{"formula": "Sc4MgSi2", "sg": "P-1", "xc": "r2SCAN meta-GGA", "volume of the conventional unit cell (42 atoms) [Å³]": 865.6}
{"formula": "HfTe2 (hafnium(IV) telluride)", "sg": "Fd-3m", "xc": "optB86b-vdW", "volume of the conventional unit cell (Z = 16) [Å³]": 1464}
{"formula": "Na3LaNd2Se6", "sg": "C2/m", "xc": "r2SCAN+rVV10", "volume of the conventional unit cell (Z = 2) [Å³]": 654.0, "volume per atom [Å³]": 27.25}
{"formula": "ordered Cs0.5K0.5GeBr3", "sg": "Pm", "xc": "PET-OMAD-S (machine-learned potential)", "volume of the conventional unit cell (10 atoms) [Å³]": 344.4}
{"formula": "CsPbBr3", "sg": "R-3c", "xc": "DFT (PBEsol)", "volume of the conventional unit cell (hexagonal axes) [Å³]": 1183, "number of atoms in the cell": 30}
{"formula": "Sc2Rh4Pd2B", "sg": "I4/mmm", "xc": "r2SCAN meta-GGA", "volume of the conventional unit cell (18 atoms) [Å³]": 257.9}
{"formula": "VMoO5 (vanadyl molybdate)", "sg": "P4/n", "xc": "SCAN", "volume of the conventional unit cell [Å³]": 184.0, "number of atoms in the cell": 14, "volume per atom [Å³]": 13.14}
{"formula": "HgZn2(SeH)Se2Cl", "sg": "P21/m", "xc": "HSE06+D3", "volume of the conventional unit cell (Z = 2) [Å³]": 360.2}
{"formula": "ScMnCo4", "sg": "F-43m", "xc": "HSE12s", "volume of the conventional unit cell (Z = 4) [Å³]": 372.2}
{"formula": "Ca4RhZn", "sg": "C2/c", "xc": "r2SCAN meta-GGA", "volume of the conventional unit cell [Å³]": 699.8, "number of formula units Z": 4}
{"formula": "BiHg3S4Cl", "sg": "P63mc", "xc": "r2SCAN meta-GGA", "volume of the conventional unit cell [Å³]": 467.5, "number of atoms in the cell": 18}
{"formula": "CsP2BiSe6", "sg": "P21", "xc": "PET-OMat-S (machine-learned potential)", "volume of the conventional unit cell (Z = 2) [Å³]": 643.4}